{"formula": "CaMn₂Bi₂", "sg": "P2₁/m", "xc": "HSE06 hybrid DFT", "remark": "not the ground state; doubtful: it relaxed to a cell whose proportions differ from the given one's by over 8%", "magnetic moment [μB per atom]": 2.0}
{"formula": "CaGeO₃ garnet", "xc": "r2SCAN meta-GGA", "mean Bader basin volume (Ca) [Å³]": 11.3, "mean Bader basin volume (Ge) [Å³]": 7.5, "mean Bader basin volume (O) [Å³]": 13.9}
{"formula": "NiSnTaO6", "sg": "P42nm", "xc": "r2SCAN+U", "electrons per atom (filled shells, Ni 3d)": 8.0, "band centre from the valence band top (filled shells, Ni 3d) [eV]": -3.41, "electrons per atom (filled shells, Sn 5s)": 0.6, "band centre from the valence band top (filled shells, Sn 5s) [eV]": -6.98, "electrons per atom (filled shells, Sn 5p)": 0.8, "band centre from the valence band top (filled shells, Sn 5p) [eV]": -4.59}
{"formula": "W₃MoCu₂Al₁₀", "sg": "P4/mmm", "xc": "r2SCAN meta-GGA", "lattice constant a [Å]": 5.313, "lattice constant c [Å]": 8.199, "density [g/cm³]": 7.493, "mean distance to the nearest neighbour [Å]": 2.656, "shortest distance from Cu to its first shell of neighbours [Å]": 2.657, "longest distance from Cu to its first shell of neighbours [Å]": 2.714}
{"formula": "ordered CaSe₀.₈Te₀.₂", "sg": "I4/m", "xc": "r2SCAN meta-GGA", "static dielectric constant": 12}
{"formula": "MgZrF₆", "sg": "P4/mmm", "case": "P4/mmm order with 67% unlike pairs", "xc": "r2SCAN meta-GGA", "energy relative to the Fm-3m order [meV/atom]": 87.65}
{"formula": "Gd₄Te₃Se₄", "sg": "C2/m", "xc": "r2SCAN+rVV10", "volume [Å³ per atom]": 30}
{"formula": "La6CoPd2", "sg": "P21/c", "xc": "r2SCAN meta-GGA", "mean Bader basin volume (La) [Å³]": 30.6, "mean Bader basin volume (Co) [Å³]": 23.6, "mean Bader basin volume (Pd) [Å³]": 33.6}